DFT results

Calculations on InTiAsO6 in P312 with r²SCAN yield a magnetic moment of 0.00 μB/formula unit. With r²SCAN, we obtain for LaNiGe2 in Cmcm a magnetic moment of 0.00 μB/formula unit.